Calculated properties

When ordered CsAuI1.5Br1.5 in Fmm2 is calculated with GGA-PBEsol, the volume of the conventional unit cell is 1448 Å³ and the number of atoms in the cell is 40.
When RhBiSb in P21/c is calculated with vdW-DF-cx, the unit cell volume is 277.7 Å³ and the number of formula units Z is 4.
We ran LDA on VCl2 (vanadous chloride) in C2/m and found that its conventional cell volume (6 atoms) is 110.7 Å³.
We ran r2SCAN+rVV10 on ThRhBi in Pnma and found that its cell volume (12 atoms) is 302.9 Å³.
When inverse spinel nickel gallium oxide in Imma is calculated with r2SCAN+U, the unit cell volume is 282.5 Å³ and the number of formula units Z is 4.
We ran r2SCAN+rVV10 on ε-tetramanganese nitride and found that its unit-cell volume (Z = 1) is 62.39 Å³.
We ran r2SCAN+rVV10 on Sc2CI2 in P-3c1 and found that its cell volume V is 1653 Å³ and its number of formula units Z is 14.
We ran PBE+D4 on KNa2SbS4 in I-42m and found that its cell volume (16 atoms) is 397.1 Å³.